Simulation summary

With r2SCAN, we obtain for SmCrB4 in No. 55 a ρλ product along the least favorable axis of 217 ×10⁻¹⁶ Ω m². Calculations on interstitial Hf (Hf_{i}) diffusion in Sc2O3 in No. 206 (bixbyite, +4 charge state) with r2SCAN (remark: In r2SCAN another form that isn't compact lies up to 0.1 eV below the one that the barrier counts from) yield a migration barrier for 3D percolation of 2.87 eV. With r2SCAN+rVV10, we obtain for Na2Se(111) grown on Ba3As2O8(0001) an ideal work of separation (W_sep) of 0.604 J/m2, a minimum atom–atom distance between film and substrate of 2.27 Å and an interface dipole Δ of 1.91 eV. Calculations on HgFePuO6 in P-31c with r2SCAN+U yield a number of electrons in occupied 5d states per Hg atom of 9.9, an occupied Hg 5d band centre relative to the VBM of -4.89 eV, a number of electrons in occupied 3d states per Fe atom of 5.6, an occupied Fe 3d band centre relative to the VBM of -5.67 eV, a number of electrons in occupied 6d states per Pu atom of 1.6 and an occupied Pu 6d band centre relative to the VBM of -3.99 eV. Calculations on Na2H2ClF3 in Pm with G0W0+BSE yield an exciton binding energy (lowest direct state) of 1.509 eV, an EX (lowest bright state) of 7.510 eV and a BSE refractive index at 589 nm of 1.414. Calculations on the ordered Sn0.5Ge0.5O2 (100) surface in No. 65 (outermost layer O, subsurface SnGeO2, from the bulk band edges) with r2SCAN yield a surface electron affinity of 6.8 eV. With r2SCAN, we obtain for the Hf2Zr3N4 (10-14) surface in No. 164 an electron work function of 2.5 eV. Calculations on non-crystalline Si-B-O-N (cation ratio Si:B = 90:10, N/(N+O) = 0.57) with r2SCAN+rVV10 (remark: a learned potential made the glass) yield an average Z*(B) of 2.02 e, an average Z*(N) of -2.22 e, an average Z*(O) of -1.87 e and an average Z*(Si) of 3.28 e.